Simulation summary

Task: estimate the r²SCAN result for pyrochlore Ca2Ru2O7.
Answer: ⟨μ_spin(Ru)⟩ including induced moments 2.51 μ_B

Q: What does r²SCAN give for 2H-NbTe2?
A: The ⟨μ_spin(Nb)⟩ including induced moments is 0.83 μ_B.